Task: estimate the DFT (r2SCAN) result for BaAuF6 (C2/m, no. 12) (remark: has imaginary modes).
Answer: largest imaginary phonon frequency -87 cm⁻¹, maximum phonon frequency 656 cm⁻¹ and highest zone-center longitudinal optical phonon frequency 656 cm⁻¹